r2SCAN meta-GGA predicts that cubic Nb₂TcOs (Fm3̄m) has a volume of the unit cell of 255.7 Å³, a number of atoms in the cell of 16 and a volume per atom of 15.98 Å³.
r²SCAN+rVV10 predicts that hexagonal ScIn₅Se₃S₆ (P6₃cm) has a volume of the unit cell (30 atoms) of 702.0 Å³ and a volume per atom of 23.40 Å³.
PET-OMAD-S (machine-learned potential) predicts that Na2Bi2S3Se (Imm2) has a volume of the unit cell of 379.1 Å³, a number of formula units Z of 2 and a volume per atom of 23.69 Å³.
SevenNet-l3i5 (machine-learned potential) gives Ba2ZrTiSe6 (Pmm2) a volume of the unit cell of 283.3 Å³, a number of atoms in the cell of 10 and a volume per atom of 28.33 Å³.